Task: estimate the r2SCAN+rVV10 result for SrPd2Bi2 [P21/m].
Answer: electric field gradient Vzz at Sr 1.75 ×10²¹ V/m², Sr quadrupolar asymmetry parameter ηQ 0.59, absolute value of eQV_zz/h at the strontium nucleus 12.9 MHz and maximum strontium nuclear quadrupole resonance (NQR) frequency 2.09 MHz

Task: estimate the r2SCAN result for YMgAu2Al2 [P-3m1].
Answer: electric field gradient Vzz at Y -2.82 ×10²¹ V/m², Y quadrupolar asymmetry parameter ηQ 0.00, electric field gradient Vzz at Mg -0.05 ×10²¹ V/m², Mg quadrupolar asymmetry parameter ηQ 0.00, absolute value of eQV_zz/h at the magnesium nucleus 0.224 MHz and maximum magnesium nuclear quadrupole resonance (NQR) frequency 0.067 MHz

Q: What does r2SCAN+rVV10 give for CuTiSn2S5 [Cmc2_1]?
A: The electric field gradient Vzz at Cu is -4.02 ×10²¹ V/m², the Cu quadrupolar asymmetry parameter ηQ is 0.83, the absolute value of eQV_zz/h at the copper nucleus is 21.4 MHz, the maximum copper nuclear quadrupole resonance (NQR) frequency is 11.8 MHz, the electric field gradient Vzz at Ti is 1.85 ×10²¹ V/m² and the Ti quadrupolar asymmetry parameter ηQ is 0.83.

Q: What does r2SCAN+rVV10 give for BaPtBiSb [Cmcm]?
A: The electric field gradient Vzz at Ba is 1.81 ×10²¹ V/m², the Ba quadrupolar asymmetry parameter ηQ is 0.33, the absolute value of eQV_zz/h at the barium nucleus is 10.3 MHz, the maximum barium nuclear quadrupole resonance (NQR) frequency is 5.25 MHz, the electric field gradient Vzz at Bi is -34.7 ×10²¹ V/m² and the Bi quadrupolar asymmetry parameter ηQ is 0.10.

Q: What does r2SCAN+U give for NiP2O7 [P-1]?
A: The electric field gradient Vzz at Ni is -1.90 ×10²¹ V/m², the Ni quadrupolar asymmetry parameter ηQ is 0.40, the absolute value of eQV_zz/h at the nickel nucleus is 7.43 MHz and the maximum nickel nuclear quadrupole resonance (NQR) frequency is 3.81 MHz.

Q: What does r2SCAN+rVV10 give for Cs2KInBi2 [Ibam]?
A: The electric field gradient Vzz at Cs is -6.71 ×10²¹ V/m², the Cs quadrupolar asymmetry parameter ηQ is 0.33, the absolute value of eQV_zz/h at the cesium nucleus is 0.556 MHz, the maximum cesium nuclear quadrupole resonance (NQR) frequency is 0.118 MHz, the electric field gradient Vzz at K is 2.03 ×10²¹ V/m² and the K quadrupolar asymmetry parameter ηQ is 0.72.

Q: What does r2SCAN+rVV10 give for BaUZrS6 [P-31c]?
A: The electric field gradient Vzz at Ba is -0.42 ×10²¹ V/m², the Ba quadrupolar asymmetry parameter ηQ is 0.00, the absolute value of eQV_zz/h at the barium nucleus is 2.38 MHz, the maximum barium nuclear quadrupole resonance (NQR) frequency is 1.19 MHz, the electric field gradient Vzz at U is -10.4 ×10²¹ V/m² and the U quadrupolar asymmetry parameter ηQ is 0.00.

Q: What does r2SCAN+rVV10 give for Cs2MnSnS4 [Fddd]?
A: The electric field gradient Vzz at Cs is 5.36 ×10²¹ V/m², the Cs quadrupolar asymmetry parameter ηQ is 0.46, the absolute value of eQV_zz/h at the cesium nucleus is 0.445 MHz, the maximum cesium nuclear quadrupole resonance (NQR) frequency is 0.093 MHz, the electric field gradient Vzz at Mn is -1.28 ×10²¹ V/m² and the Mn quadrupolar asymmetry parameter ηQ is 0.01.

Task: estimate the r2SCAN result for RaCoAm2S5 [I4/mcm].
Answer: electric field gradient Vzz at Ra -8.44 ×10²¹ V/m², Ra quadrupolar asymmetry parameter ηQ 0.00, electric field gradient Vzz at Co -8.48 ×10²¹ V/m², Co quadrupolar asymmetry parameter ηQ 0.00, absolute value of eQV_zz/h at the cobalt nucleus 86.1 MHz and maximum cobalt nuclear quadrupole resonance (NQR) frequency 18.5 MHz

Task: estimate the r2SCAN result for LaRhIrO6 [P-31c].
Answer: electric field gradient Vzz at O -6.14 ×10²¹ V/m², O quadrupolar asymmetry parameter ηQ 0.80, absolute value of eQV_zz/h at the oxygen nucleus 3.80 MHz and maximum oxygen nuclear quadrupole resonance (NQR) frequency 1.04 MHz

Task: estimate the r2SCAN+rVV10 result for Tl4USe5 [I4/m].
Answer: electric field gradient Vzz at Tl -6.45 ×10²¹ V/m² and Tl quadrupolar asymmetry parameter ηQ 0.60

Task: estimate the r2SCAN result for Hf3GeO8 [P-43m].
Answer: electric field gradient Vzz at Hf -35.3 ×10²¹ V/m², Hf quadrupolar asymmetry parameter ηQ 0.00, absolute value of eQV_zz/h at the hafnium nucleus 2875 MHz, maximum hafnium nuclear quadrupole resonance (NQR) frequency 616 MHz and electric field gradient Vzz at Ge 0.00 ×10²¹ V/m²

Task: estimate the r2SCAN result for HfPd9Al2 [P4/mmm].
Answer: electric field gradient Vzz at Hf -0.36 ×10²¹ V/m², Hf quadrupolar asymmetry parameter ηQ 0.00, absolute value of eQV_zz/h at the hafnium nucleus 29.0 MHz, maximum hafnium nuclear quadrupole resonance (NQR) frequency 6.21 MHz, electric field gradient Vzz at Al 0.04 ×10²¹ V/m² and Al quadrupolar asymmetry parameter ηQ 0.00

Q: What does r2SCAN+rVV10 give for BaPd4Bi12 [Im-3]?
A: The electric field gradient Vzz at Ba is 0.00 ×10²¹ V/m², the electric field gradient Vzz at Pd is 0.36 ×10²¹ V/m², the Pd quadrupolar asymmetry parameter ηQ is 0.00, the absolute value of eQV_zz/h at the palladium nucleus is 5.69 MHz, the maximum palladium nuclear quadrupole resonance (NQR) frequency is 1.71 MHz and the electric field gradient Vzz at Bi is 12.2 ×10²¹ V/m².

Task: estimate the r2SCAN result for MnAl [Pmma].
Answer: electric field gradient Vzz at Mn -1.53 ×10²¹ V/m², Mn quadrupolar asymmetry parameter ηQ 0.32, absolute value of eQV_zz/h at the manganese nucleus 12.2 MHz, maximum manganese nuclear quadrupole resonance (NQR) frequency 3.59 MHz, electric field gradient Vzz at Al 0.33 ×10²¹ V/m² and Al quadrupolar asymmetry parameter ηQ 0.90

Task: estimate the r2SCAN+rVV10 result for Na2TcBr6 [P2_1/c].
Answer: electric field gradient Vzz at Na 0.34 ×10²¹ V/m², Na quadrupolar asymmetry parameter ηQ 0.86, absolute value of eQV_zz/h at the sodium nucleus 0.854 MHz, maximum sodium nuclear quadrupole resonance (NQR) frequency 0.477 MHz, electric field gradient Vzz at Tc 0.79 ×10²¹ V/m² and Tc quadrupolar asymmetry parameter ηQ 0.44

Task: estimate the r2SCAN+rVV10 result for Na2Cu2TiTe4 [C2/m].
Answer: electric field gradient Vzz at Na 0.31 ×10²¹ V/m², Na quadrupolar asymmetry parameter ηQ 0.66, absolute value of eQV_zz/h at the sodium nucleus 0.788 MHz, maximum sodium nuclear quadrupole resonance (NQR) frequency 0.422 MHz, electric field gradient Vzz at Cu 0.82 ×10²¹ V/m² and Cu quadrupolar asymmetry parameter ηQ 0.23

Task: estimate the r2SCAN result for YAuSi [P63/mmc].
Answer: electric field gradient Vzz at Y -0.38 ×10²¹ V/m², Y quadrupolar asymmetry parameter ηQ 0.00 and Si quadrupolar asymmetry parameter ηQ 0.00

Task: estimate the r2SCAN result for LaIr2SnP [P4/nmm].
Answer: electric field gradient Vzz at P -3.11 ×10²¹ V/m² and P quadrupolar asymmetry parameter ηQ 0.00

Q: What does r2SCAN+rVV10 give for C15H15ClCuN3 [Cmc2_1]?
A: The electric field gradient Vzz at Cu is 1.78 ×10²¹ V/m², the Cu quadrupolar asymmetry parameter ηQ is 0.30, the absolute value of eQV_zz/h at the copper nucleus is 9.46 MHz, the maximum copper nuclear quadrupole resonance (NQR) frequency is 4.80 MHz, the electric field gradient Vzz at Cl is 4.97 ×10²¹ V/m² and the Cl quadrupolar asymmetry parameter ηQ is 0.16.

Task: estimate the r2SCAN result for La6CoIn2N [P-1].
Answer: electric field gradient Vzz at Co -17.1 ×10²¹ V/m², Co quadrupolar asymmetry parameter ηQ 0.01, absolute value of eQV_zz/h at the cobalt nucleus 174 MHz, maximum cobalt nuclear quadrupole resonance (NQR) frequency 37.3 MHz, electric field gradient Vzz at In 0.99 ×10²¹ V/m² and In quadrupolar asymmetry parameter ηQ 0.85

Q: What does r2SCAN give for Zr2OsPtBi2 [I-42d]?
A: The electric field gradient Vzz at Zr is -2.80 ×10²¹ V/m², the Zr quadrupolar asymmetry parameter ηQ is 0.97, the absolute value of eQV_zz/h at the zirconium nucleus is 11.9 MHz, the maximum zirconium nuclear quadrupole resonance (NQR) frequency is 3.17 MHz, the electric field gradient Vzz at Bi is -15.7 ×10²¹ V/m² and the Bi quadrupolar asymmetry parameter ηQ is 0.83.

Task: estimate the r2SCAN result for CoAsS [Pca2_1].
Answer: electric field gradient Vzz at Co -3.30 ×10²¹ V/m², Co quadrupolar asymmetry parameter ηQ 0.06, absolute value of eQV_zz/h at the cobalt nucleus 33.5 MHz, maximum cobalt nuclear quadrupole resonance (NQR) frequency 7.17 MHz, electric field gradient Vzz at As 24.9 ×10²¹ V/m² and As quadrupolar asymmetry parameter ηQ 0.06

Q: What does r2SCAN give for CaU2O7 [R-3m]?
A: The electric field gradient Vzz at Ca is -0.63 ×10²¹ V/m², the Ca quadrupolar asymmetry parameter ηQ is 0.00, the absolute value of eQV_zz/h at the calcium nucleus is 0.620 MHz, the maximum calcium nuclear quadrupole resonance (NQR) frequency is 0.133 MHz, the electric field gradient Vzz at U is 14.3 ×10²¹ V/m² and the U quadrupolar asymmetry parameter ηQ is 0.00.